crystal; symmetry; case; theory; remark; result; experiment
rhombohedral Mg4ZnSe5; R3m, no. 160; point defect Se_{Zn}; r2SCAN+rVV10 with HSE06 band edges; -; "transition level above valence band (+2/+1) 0.31 eV; transition level below conduction band (+2/+1) 2.74 eV; transition level above valence band (+1/0) 0.84 eV; transition level below conduction band (+1/0) 2.21 eV; transition level above valence band (0/-1) 2.12 eV; transition level below conduction band (0/-1) 0.93 eV"; -
orthorhombic SrNbO2N; Ima2, no. 46; hole carriers; HSE06 + spin-orbit coupling; -; "Seebeck coefficient at 300 K (doping 1e+18 per cm³) 666 μV/K; Seebeck coefficient at 300 K (doping 1e+19 per cm³) 468 μV/K; Seebeck coefficient at 300 K (doping 1e+20 per cm³) 273 μV/K; Seebeck coefficient at 300 K (doping 1e+21 per cm³) 104 μV/K"; -
monoclinic Au2AsP2; C2/m, no. 12; -; HSE06 + spin-orbit coupling; -; "undoped Seebeck coefficient (third, 300 K) 42 μV/K; undoped Seebeck coefficient (third, 600 K) 2 μV/K; undoped Seebeck coefficient (third, 900 K) -41 μV/K"; -
monoclinic La2YScP4; P2/m, no. 10; -; r2SCAN; -; "sunlight absorbed by an opaque piece 63 %; daylight through a 10 nm film 42 %; width of hyperbolic range 0.00 eV; mean interband ε2 from 800 to 2500 nm 9.0"; -
β-Ga2O3; C2/m; Ca on Ga's site next to Hf on Ga's site; PBE0; -; "binding energy (positive if they attract) (Ca_Ga(0) + Hf_Ga(+1) → Ca_Ga–Hf_Ga(+1)) 0.27 eV; binding energy (positive if they attract) (Ca_Ga(-1) + Hf_Ga(+1) → Ca_Ga–Hf_Ga(0)) 0.55 eV"; -
tetragonal Co2NiPt9; P4/mmm, no. 123; -; r2SCAN; -; "magnetisation 0.52 T; spin polarisation at Fermi level -18 %"; -
orthorhombic MoSeTe; Imm2, no. 44; -; rVV10; -; lowest optical phonon at the zone centre (negative if imaginary) 20.21 cm⁻¹; -
trigonal Gd2CF2; P-3m1, no. 164; at 300 K; r2SCAN; -; "cubic forces at classical thermal displacements percent of harmonic 16; four phonon percent of heat carrying phonons scattering 6; tunnelling percent of conductivity 4"; -
W(110) on MgSiN2(100) (β-NaFeO2 structure); -; -; r2SCAN+rVV10 with HSE06 band edges; -; electron barrier 2.77 eV; -
trigonal Na3AlO2; P-3m1, no. 164; -; r2SCAN; -; computed band gap 0.00 eV; -
trigonal CsNaPtH6; P312, no. 149; -; r2SCAN; -; volume 17.0 Å³/atom; -
tetragonal Ni2Rh9Ir; P4/mmm, no. 123; -; r2SCAN; -; volume 13.4 Å³/atom; -
alpha-Li3BN2; -; -; r2SCAN; -; bulk modulus 75 GPa; -
PbTiO3; C2/m; -; r2SCAN+rVV10 shifted to the HSE06 gap; -; "refractive index at long wavelengths 2.42; electronic permittivity 5.86; refractive index at 589 nm 2.54; birefringence at long wavelengths 0.207; birefringence at 589 nm 0.261; Abbe number 16"; PbTiO3 (P4mm): refractive index 2.668 (ceramic, at 633 nm), electronic permittivity 6.25
triclinic C14H18Br2HgN2; P-1, no. 2; -; r2SCAN+rVV10; -; formation energy -0.12 eV/atom; -
tetragonal Tm2Re3Si5; P4/mnc, no. 128; -; r2SCAN; -; "nearest neighbours (Re–Si) 2.44 Å; nearest neighbours (Tm–Si) 2.82 Å"; -
monoclinic In3Sn4; C2/m, no. 12; -; PBEsol; -; "density 6.823 g/cm³; mean distance to the nearest neighbour 3.045 Å; lattice constant a 7.772 Å; lattice constant b 4.412 Å; lattice constant c 11.93 Å; β of the conventional cell 102.9 °"; -
hexagonal TiFe6Sn6; P6/mmm, no. 191; -; LDA; not the ground state; "density of states within about 0.4 eV of the Fermi level 0.774 states/eV per atom; spin polarisation near the Fermi level -33.03 %; largest spin moment on one atom 2.432 μB"; -
Ta3V; Cmcm; -; r2SCAN; -; "electrons per atom (filled shells, Ta 5d) 4.1; band centre from the Fermi level (filled shells, Ta 5d) -1.83 eV; electrons per atom (filled shells, V 3d) 3.8; band centre from the Fermi level (filled shells, V 3d) -1.54 eV"; -
tetragonal K3Mn2Br5Cl2; I4/mmm, no. 139; -; r2SCAN+U+rVV10; -; "energy above hull 58 meV/atom; density 3.20 g/cm³"; -
ZnScRhO4; Imma; -; HSE06; -; "computed least direct gap 2.64 eV; computed band gap with spin-orbit coupling 2.65 eV"; -
rhombohedral Sr4RhO6; R-3c, no. 167; -; r2SCAN; -; magnetisation 0.072 T; -
monoclinic MgBe2ZnSe2S2; P2, no. 3; -; PBEsol+U; -; "mean electronic relative permittivity 5.564; long-wavelength refractive index (mean over directions) 2.359"; -
MgZn3Se4; P-43m; Zn on Se's site; HSE06; -; "zero phonon line (hole capture at charge +1) 1.65 eV; relaxation energy (hole capture at charge +1) 0.65 eV; mean phonon energy (hole capture at charge +1) 19 meV; lower bound on the Huang Rhys factor (hole capture at charge +1) 34.9; classical barrier to nonradiative capture (hole capture at charge +1) 0.38 eV; emission peak if radiative (hole capture at charge +1) 0.99 eV"; -